With r2SCAN, we obtain for Ca$_{3}$Y$_{6}$Cu$_{5}$Si$_{5}$ [R3m, rhombohedral] a formation energy of -0.56 eV/atom.